Computed values

When YAsP4 (P21/m) is calculated with r²SCAN, the electron effective mass at 15° from the normal to the bc plane is 0.33 m0, the electron effective mass along a direction 15° from [001] is 0.42 m0 and the effective electron mass in the b direction is 1.0 m0.
When Nb$_3$TeI$_7$ (P3m1) is calculated with r2SCAN+rVV10, the electron effective mass in the ab plane is 2.1 m0 and the electron mass parallel to the c-axis is 0.69 m0.
When Na$_3$NO$_4$ (Pbca) is calculated with r²SCAN, the m$_e$*[100] is 0.53 m0, the effective electron mass in the b direction is 0.53 m0 and the electron mass parallel to the c-axis is 0.55 m0.
When CsLi$_2$TeI (I4mm) is calculated with r2SCAN+rVV10, the electron effective mass in the ab plane is 0.42 m0 and the electron mass parallel to the c-axis is 0.51 m0.
We ran r²SCAN on Zn$_2$Sc$_2$O$_5$ (R3m) and found that its electron effective mass in the ab plane is 0.52 m0 and its electron mass parallel to the c-axis is 46 m0.
When Ba3As2S8 (R-3m) is calculated with r2SCAN+rVV10, the electron effective mass in the ab plane is 0.25 m0 and the electron mass parallel to the c-axis is 0.53 m0.
We ran r2SCAN+rVV10 on CsAuPaTe$_3$ (Cmcm) and found that its m$_e$*[100] is 2.9 m0, its effective electron mass in the b direction is 27 m0 and its electron mass parallel to the c-axis is 30 m0.
When K2PbCd2Te4 (C2/m) is calculated with r2SCAN+rVV10, the effective electron mass in the b direction is 0.21 m0, the electron effective mass along a direction 6° from [100] is 0.34 m0 and the electron effective mass m$_e$* at 6° from the (001) normal is 0.88 m0.